Computed values

Compound, Space group, Method, Result
arsenic(III) selenide, "P-1, no. 2", r2SCAN+rVV10, "electrons per atom (filled shells, As 4s) 1.8; band centre from the valence band top (filled shells, As 4s) -10.57 eV; electrons per atom (filled shells, As 4p) 2.9; electrons per atom (filled shells, Se 4p) 4.3; band centre from the valence band top (filled shells, Se 4p) -2.67 eV"
BaCu3, "R-3m, no. 166", r2SCAN, "electrons per atom (filled shells, Ba 5p) 6.0; band centre from the Fermi level (filled shells, Ba 5p) -14.06 eV; electrons per atom (filled shells, Cu 3d) 9.8; band centre from the Fermi level (filled shells, Cu 3d) -2.90 eV"
NdPdSb, P63/mmc, r2SCAN, "electrons per atom (filled shells, Sb 5p) 3.8; band centre from the Fermi level (filled shells, Sb 5p) -3.30 eV"
Cs3La2DySe6, "C2/m, no. 12", r2SCAN+rVV10, "electrons per atom (filled shells, Se 4p) 4.9; band centre from the valence band top (filled shells, Se 4p) -1.14 eV"